Simulation summary

Al2 F8 Pd1 [#12] by rev-vdW-DF2 -> density 3.291 g/cm³, mean distance to the nearest neighbour 1.731 Å, lattice constant c 5.334 Å, β of the conventional cell 108.9 °, mean distance from the Al site to its 4 nearest neighbours 1.715 Å
Mg3 Rh1 Y4 [#123] by DFT-r2SCAN -> calculated band gap 0.00 eV